Sr4In3Ga [Pmm2] | r2SCAN | unscreened intraband plasma energy 3.39 eV | minimum unscreened plasma energy over polarizations 1.30 eV | lowest plasmon excitation energy 10.25 eV | Q_LSP (−ε′/ε″) at 633 nm 0.30 | solar absorptance at zero transmittance 42 % | daylight transmission at 10 nm thickness 32 %
tetragonal HfZrRh2Cu2In2 [P-4m2] | r2SCAN | unscreened intraband plasma energy 4.14 eV | lowest plasmon excitation energy 13.58 eV | solar absorptance at zero transmittance 47 % | daylight transmission at 10 nm thickness 31 % | width of the energy range where the principal components of Re ε differ in sign 0.00 eV | average imaginary part of the interband relative permittivity (800–2500 nm) 23
rhombohedral Pd2BiAs [R-3m] | r2SCAN | unscreened intraband plasma energy 5.67 eV | minimum unscreened plasma energy over polarizations 5.34 eV | lowest plasmon excitation energy 9.97 eV | Q_LSP (−ε′/ε″) at 633 nm 0.60 | solar absorptance at zero transmittance 35 % | daylight transmission at 10 nm thickness 24 %
Sr2Ag2In [C2/c] | r2SCAN | unscreened intraband plasma energy 2.94 eV | minimum unscreened plasma energy over polarizations 2.62 eV | lowest plasmon excitation energy 8.70 eV | Q_LSP (−ε′/ε″) at 633 nm 0.81 | solar absorptance at zero transmittance 34 % | daylight transmission at 10 nm thickness 37 %
Mg6In5Sn [Cmmm] | r2SCAN | unscreened intraband plasma energy 8.45 eV | minimum unscreened plasma energy over polarizations 8.00 eV | lowest plasmon excitation energy 11.76 eV | Q_LSP (−ε′/ε″) at 633 nm 0.76 | solar absorptance at zero transmittance 17 % | daylight transmission at 10 nm thickness 13 %
orthorhombic Zr4SnC2 [Cmcm] | r2SCAN | unscreened intraband plasma energy 3.25 eV | minimum unscreened plasma energy over polarizations 2.51 eV | lowest plasmon excitation energy 17.72 eV | solar absorptance at zero transmittance 51 % | daylight transmission at 10 nm thickness 29 % | width of the energy range where the principal components of Re ε differ in sign 0.00 eV
hexagonal Sr3PdIn3Ge2 [P-62m] | r2SCAN | unscreened intraband plasma energy 3.07 eV | minimum unscreened plasma energy over polarizations 2.83 eV | lowest plasmon excitation energy 12.09 eV | Q_LSP (−ε′/ε″) at 633 nm 0.11 | solar absorptance at zero transmittance 46 % | daylight transmission at 10 nm thickness 23 %
Hf4PtGe [P4/mcc] | r2SCAN | unscreened intraband plasma energy 2.96 eV | minimum unscreened plasma energy over polarizations 2.12 eV | lowest plasmon excitation energy 15.95 eV | solar absorptance at zero transmittance 44 % | daylight transmission at 10 nm thickness 26 % | width of the energy range where the principal components of Re ε differ in sign 0.00 eV